Calculated properties

YScInN3 (P3m1)
functional: DFT-PBEsol
unit cell volume: 75.98 Å³
number of formula units Z: 1

HgS3SeZn3 (R3m)
functional: DFT-r2SCAN
unit cell volume (hexagonal axes): 523.5 Å³
number of formula units Z: 3

Ga3Ir2Ni3 (Cmmm)
functional: DFT-r2SCAN
unit cell volume (Z = 2): 202.7 Å³

ordered Cd0.5Hg0.5S (P-4m2)
functional: Stillinger-Weber (force field)
unit cell volume: 99.93 Å³
number of atoms in the cell: 4
volume per atom: 24.98 Å³

O2Sn (C2221)
functional: PET-MAD-S 1.6+D3(BJ) (machine-learned potential)
unit cell volume: 509.4 Å³
number of atoms in the cell: 24
volume per atom: 21.23 Å³

CaF6Sn (P-31c)
functional: r²SCAN+rVV10
unit cell volume (16 atoms): 239.4 Å³

ordered Na0.8Li0.2Br (I4/mmm)
functional: DFT-r2SCAN
unit cell volume: 505.7 Å³
number of atoms in the cell: 20

Ga2Hg2S3Te (Pm)
functional: DFT-r2SCAN
unit cell volume: 206.5 Å³
number of formula units Z: 1

Ni5Pd (P4/mmm)
functional: DFT-PBEsol
unit cell volume: 66.98 Å³
number of formula units Z: 1

InF3 (R-3c)
functional: DFT-PBEsol
unit cell volume (hexagonal axes, 24 atoms): 360.3 Å³
volume per atom: 15.01 Å³

BaCl5Tl3 (P212121)
functional: r²SCAN+rVV10
unit cell volume: 1074 Å³
number of atoms in the cell: 36

GaHf2Sb3 (P-4m2)
functional: r²SCAN+SOC
unit cell volume: 132.7 Å³
number of formula units Z: 1
volume per atom: 22.11 Å³

Bi2O6Sr (P-31m)
functional: optB88-vdW
unit cell volume (9 atoms): 146.8 Å³

K2RbSc3Se6 (Cm)
functional: DFT-r2SCAN
unit cell volume (24 atoms): 642.7 Å³

α-quartz SiO2 (P3221)
functional: DFT-PBEsol
unit cell volume (9 atoms): 115.0 Å³

Ca2O6SnTi (Fm-3m)
functional: MACE-MPA-0 (machine-learned potential)
unit cell volume: 503.3 Å³
number of atoms in the cell: 40

AlBN2 (P-4m2)
functional: DFT-PBE
unit cell volume: 32.77 Å³
number of formula units Z: 1

CHfN3Ta3 (P3m1)
functional: SevenNet-l3i5 (machine-learned potential)
unit cell volume (8 atoms): 89.78 Å³

BaKSb (P-62m)
functional: MS2
unit cell volume: 366.3 Å³
number of formula units Z: 3

HfPd6Zn (P4/mmm)
functional: DFT-PBEsol
unit cell volume: 238.2 Å³
number of formula units Z: 2

CuInO2 (P4mm)
functional: MACE-MPA-0 (machine-learned potential)
unit cell volume (Z = 1): 53.76 Å³

AcMg4N12NaZn12 (R3)
functional: HSEsol
unit cell volume (hexagonal axes): 1042 Å³
number of atoms in the cell: 90

Re2O4Cl5 (P1)
functional: rev-vdW-DF2
unit cell volume (11 atoms): 240.1 Å³
volume per atom: 21.83 Å³

ordered Mg0.25Cd0.75At2 (I-42m)
functional: PET-MAD-S 1.6+D3(BJ) (machine-learned potential)
unit cell volume (24 atoms): 1022 Å³